An aluminum–vacancy defect pair (Al_Zn–V_In) in IGZO (#10) (chemically ordered alloy) was studied in HSE (remark: Al_Zn–v_In(+1) can rearrange into a lower defect; the host may rearrange around Al_Zn–v_In(+1); Al_Zn–v_In can rearrange into a lower defect), where its net spin moment (charge +1) equals 1 μB.
Within r²SCAN, Ru₂GaGe (#225) is found to have a unscreened plasma energy of free electrons of 7.10 eV, a lowest plasmon of 1.68 eV, a width of clear window above plasmon of 0.00 eV, a sunlight absorbed by an opaque piece of 40 %, a daylight through a 10 nm film of 33 % and a mean interband ε2 from 800 to 2500 nm of 4.6.
Within HSE, caesium ruthenate (#62) is found to have a sizes of the largest moments within atomic spheres (Ru) of 0.82 μB and a sizes of the largest moments within atomic spheres (O) of 0.18 μB.
NbMnGe (#189) was studied in r²SCAN, where its largest spin moment within a sphere equals 3.28 μB.